compound  space group  case  method  remark  result  expt.
Sr$_{5}$Ca$_{2}$Zn  Pbam  -  DFT-r2SCAN  -  ρλ along the worst axis 66.9 ×10⁻¹⁶ Ω m²  -
Ga$_{4}$Sb$_{3}$As  I$\bar{4}$2m  arsenic on the antimony site (AsSb), Wyckoff 4d, x = 0, y = 0.5, z = 0.25, most favourable chemical potentials for this defect  r2SCAN+rVV10 with HSE06 band edges  -  formation energy (charge 0, Fermi level at VBM) 0.06 eV  -
Ti5TaN6  C2/m  (010) surface, 13.5 Å film  DFT-r2SCAN  -  mean NN distance 2.067 Å; height difference between the highest and lowest nuclei in the film 11.99 Å; minimum nearest-neighbour distance 1.986 Å  -
BaGa2Ge2O8  P21/c  F on O's site, site 4e at 0.43 0.19 0.57  r2SCAN with HSE06 band edges  -  ZPL energy for hole capture by the -1 charge state 3.47 eV; lattice reorganization energy λ (h⁺ capture, initial q = -1) 2.18 eV; PL FWHM (300 K, hole capture, initial charge -1) 0.83 eV  -
CuC4N2H4Cl2  C2/m  at 300 K  r2SCAN+rVV10  -  κ$_{L}$ 2.1 W/(m K); lattice thermal conductivity at a crystallite size of 100 nm 1.8 W/(m K); thermal diffusivity α (lattice only) 1.2 mm²/s; volumetric heat capacity at constant volume 1.76 MJ/(m³ K)  -
TiBi2  Fddd  (111) surface, ending in Bi over 2 Bi  DFT-r2SCAN  -  surface energy per unit area 0.59 J/m^2  -
hexagonal WSe$_{2}$ (0001)/trigonal SnSe$_{2}$ (0001) interface  -  -  r2SCAN+rVV10 with HSE06 band edges  -  VBO (WSe$_{2}$ relative to SnSe$_{2}$) 0.955 eV; CBO (WSe$_{2}$ relative to SnSe$_{2}$) 1.10 eV  -
CaCu2Ga  R-3m  -  MACE-MPA-0 (machine-learned potential)  without LO-TO splitting  maximum zone-center phonon frequency (no LO-TO splitting) 222 1/cm  -
PtCu$_{2}$  Fm$\bar{3}$m  -  DFT (LDA)  -  average volume per atom 15.1 Å^3/atom  -
CsNaSn  P-3m1  (0001) surface  r2SCAN+rVV10  -  electron work function 1.98 eV  -
Ti3NiS6  R-3  -1.5% uniaxial strain along [1-100]  AM05  -  DOS near E$_{F}$ (about ±0.2 eV) 0.360 states/eV per atom  -
tetragonal strontium zirconate  -  (110) face, terminated by O over Zr$_{2}$O$_{2}$, from the bulk band edges  DFT-r2SCAN  -  surface ionisation energy 5.95 eV  -
Ni$_{2}$RhSn  C2/m  -  DFT-r2SCAN  -  on-site magnetic moment m_Rh 0.28 μB  -
hexagonal Ti (10$\bar{1}$0)/trigonal SiO$_{2}$ (01$\bar{1}$1) contact  -  -  r2SCAN+rVV10 with HSE06 band edges  this method failed a lab check: a barrier's change between two metals on one substrate  n-type barrier height 2.18 eV; p-type barrier height 5.68 eV  Ti on SiO2 (amorphous): Schottky barrier for electrons = 2.7 eV (film, metal-SiO2-Si(100) tunnel diodes, oxide 2-4 nm, mean value, C-V curves)
MoCoB  Pnma  (001) surface, ending in Co over B  DFT-r2SCAN  -  Co surface-atom displacement along the outward normal, referenced to the slab center -0.17 Å  -
Ca3InP3  Pnma  electrons  r2SCAN with spin–orbit coupling  -  largest ratio of power factor to scattering time at 300 K 5.5 ×10¹⁰ W/(m K² s); largest ratio of power factor to scattering time at 600 K 16 ×10¹⁰ W/(m K² s); largest ratio of power factor to scattering time at 900 K 25 ×10¹⁰ W/(m K² s)  -